First-principles data

## K₃LuO₈V₂ in P-3m1, trigonal
r²SCAN results
minimum V–O interatomic distance: 1.64 Å
minimum Lu–O interatomic distance: 2.20 Å
minimum K–O interatomic distance: 2.55 Å

## In₄Sr₃Y in P4/mmm, tetragonal
r²SCAN results
minimum Y–In interatomic distance: 3.27 Å
minimum Sr–In interatomic distance: 3.49 Å